Simulation summary

## Ca2TiRuO6 (space group P21/c)
r2SCAN meta-GGA results
absolute value of the nuclear quadrupole coupling constant of titanium: 4.15 MHz
highest ν_NQR(Ti): 0.845 MHz
EFG Vzz (Ru): -2.58 ×10²¹ V/m²
EFG asymmetry (Ru): 0.26
absolute value of the nuclear quadrupole coupling constant of ruthenium: 28.7 MHz
highest ν_NQR(Ru): 8.50 MHz

## KBa3Ce3PaAs8 (space group R-3m)
r2SCAN meta-GGA results
density ρ: 5.74 g/cc
energy above the lowest-energy combination of other phases: 43 meV/atom
cohesion energy: 4.38 eV/atom